BiSrF₇ [P2₁/m] by DFT (r2SCAN) → shear modulus 26.7 GPa, Young's modulus 68.4 GPa, Poisson ratio 0.28, density 5.77 g/cm³, hydrostatic bulk modulus 51.4 GPa, universal anisotropy index 0.38
La8P3S5 [R-3m] by r2SCAN+rVV10 → shear modulus 46.9 GPa, Young's modulus 118 GPa, Poisson ratio 0.26, density 5.41 g/cm³, hydrostatic bulk modulus 83.1 GPa, universal anisotropy index 1.4
Sc3OsC4 [C2/m] by DFT (r2SCAN) → shear modulus 131 GPa, Young's modulus 323 GPa, Poisson ratio 0.23, density 6.71 g/cm³, hydrostatic bulk modulus 196 GPa, universal anisotropy index 0.19
AgPt₃Mg₄ [R3̄m] by DFT (r2SCAN) → shear modulus 24.8 GPa, Young's modulus 69.4 GPa, Poisson ratio 0.40, density 10.2 g/cm³, hydrostatic bulk modulus 114 GPa, universal anisotropy index 38
SrSnAs₂O₈ [C2/m] by DFT (r2SCAN) → shear modulus 39.8 GPa, Young's modulus 98.3 GPa, Poisson ratio 0.24, density 4.69 g/cm³, hydrostatic bulk modulus 52.4 GPa, universal anisotropy index 1.2
IrRuCo₂ [I4̄m2] by DFT (r2SCAN) → shear modulus 109 GPa, Young's modulus 282 GPa
VPdSe₄ [R3̄m] by DFT (r2SCAN) → shear modulus 11 GPa, Young's modulus 30 GPa
europium thioaluminate [Cccm] by DFT (r2SCAN) → shear modulus 27 GPa, Young's modulus 66 GPa